{"formula": "MnCo2O4", "sg": "I41/amd, no. 141", "xc": "PET-OMat-S (machine-learned potential)", "unit cell volume (28 atoms) [Å³]": 282.5}
{"formula": "RaMn2Bi2", "sg": "I4/mmm, no. 139", "xc": "PBEsol", "remark": "not the ground state", "unit cell volume [Å³]": 284.7, "number of formula units Z": 2}
{"formula": "Sr2HfS4", "sg": "Pbam, no. 55", "xc": "r²SCAN+rVV10", "unit cell volume [Å³]": 344.8, "number of formula units Z": 2}
{"formula": "MnHg", "sg": "Pnma, no. 62", "xc": "r2SCAN", "unit cell volume [Å³]": 147.5, "number of atoms in the cell": 8}
{"formula": "Na4MnSiF12", "sg": "R-3m, no. 166", "xc": "MACE-MPA-0 (machine-learned potential)", "unit cell volume (hexagonal axes, Z = 3) [Å³]": 703.8}
{"formula": "LiIn5Te8", "sg": "P-42m, no. 111", "xc": "r²SCAN+rVV10", "unit cell volume (Z = 1) [Å³]": 488.9}
{"formula": "HfNF", "sg": "P21/m", "xc": "r2SCAN", "unit cell volume (6 atoms) [Å³]": 74.94, "volume per atom [Å³]": 12.49}
{"formula": "Mn8Ge", "sg": "I4/mmm", "xc": "r²SCAN+rVV10", "unit cell volume [Å³]": 193.4, "number of atoms in the cell": 18}
{"formula": "Nb2Co3Al", "sg": "Cmmm, no. 65", "xc": "PBEsol", "unit cell volume [Å³]": 155.1, "number of atoms in the cell": 12}
{"formula": "Ta2MoC3", "sg": "Immm, no. 71", "xc": "r2SCAN", "unit cell volume (Z = 2) [Å³]": 130.6}
{"formula": "BaRhCu2", "sg": "R3m", "xc": "r2SCAN", "unit cell volume (hexagonal axes, 12 atoms) [Å³]": 261.3}
{"formula": "In2Al2Si3O10", "sg": "Fdd2, no. 43", "xc": "r²SCAN+rVV10", "unit cell volume [Å³]": 2173, "number of atoms in the cell": 136}